Simulation summary

Q: What does r2SCAN meta-GGA give for YPdTl (space group P-62m)?
A: The E_form is -0.7 eV/atom.

Q: What does MACE-MPA-0 (machine-learned potential) give for wolframite-type ScNbO4 (space group P2/c)?
A: The E_form is -3.2 eV/atom.